At the r²SCAN+SOC level, ScPdGa (No. 62) shows a conventional cell volume of 206.7 Å³, a number of formula units Z of 4 and a volume per atom of 17.23 Å³.
At the PET-MAD-S 1.6 (machine-learned potential) level, In2GaAlP4 (No. 8) shows a conventional cell volume (32 atoms) of 732.6 Å³ and a volume per atom of 22.89 Å³.
At the DFT-HSE06 level, Cs3TlCd2Ti2O8 (P-4) shows a conventional cell volume (Z = 1) of 320.2 Å³.
According to DFT-r2SCAN, HgZn5S5Se (No. 156) has a conventional cell volume of 252.8 Å³, a number of atoms in the cell of 12 and a volume per atom of 21.07 Å³.
At the MACE-MPA-0 (machine-learned potential) level, PbCu2O3 (No. 65) shows a conventional cell volume (Z = 2) of 171.2 Å³.
According to DFT-PBEsol, Nb2Cr2CN2 (No. 44) (remark: doubtful) has a conventional cell volume (14 atoms) of 147.8 Å³.
At the DFT-r2SCAN level, Ag2CuAl (No. 47) shows a conventional cell volume (Z = 1) of 60.76 Å³.
According to DFT-r2SCAN, Mg3AuZn2 (No. 123) has a conventional cell volume (Z = 1) of 104.0 Å³ and a volume per atom of 17.34 Å³.